Calculated properties

We ran r²SCAN on a neutral Ru-on-Ta antisite defect in LaTa₂Ru₃ in P4/mmm (24-atom supercell) and found that its mean outward shift of the defect site's first shell of neighbours is 0.014 Å and its largest shift of a host atom is 0.309 Å.

When a neutral Ga-on-Al antisite defect (site 3 of 7) in GaAl₇As₄Sb₄ in R3m (48-atom supercell) is calculated with r²SCAN, the mean outward shift of the defect site's first shell of neighbours is -0.007 Å and the largest shift of a host atom is 0.016 Å.

We ran r²SCAN on a neutral Zr vacancy (site 2 of 5) in HfZr₁₂Al₃ in P4/mmm (32-atom supercell) and found that its mean outward shift of the defect site's first shell of neighbours is -0.082 Å and its largest shift of a host atom is 0.159 Å.

When a neutral Cs vacancy in CsAgF₃ in Cmmm (30-atom supercell) is calculated with r²SCAN, the mean outward shift of the defect site's first shell of neighbours is 0.064 Å and the largest shift of a host atom is 0.097 Å.

We ran r²SCAN on a neutral Pd vacancy (site 3 of 4) in LaHf2Pd9 in P4/mmm (24-atom cell) and found that its mean outward shift of the defect site's first shell of neighbours is -0.036 Å and its largest shift of a host atom is 0.063 Å.

When a neutral Mo vacancy in TaMoFe4 in F-43m (24-atom cell) is calculated with GGA-PBEsol, the mean outward shift of the defect site's first shell of neighbours is -0.030 Å and the largest shift of a host atom is 0.143 Å.

We ran r²SCAN on a neutral Pd vacancy (site 2 of 3) in Pd₅CuGa₆ in C2/m (36-atom supercell) and found that its mean outward shift of the defect site's first shell of neighbours is -0.108 Å and its largest shift of a host atom is 0.144 Å.

We ran r²SCAN on a neutral Tl vacancy in NaLa₂TlTe₄ in P2/m (32-atom supercell) and found that its mean outward shift of the defect site's first shell of neighbours is 0.005 Å and its largest shift of a host atom is 0.070 Å.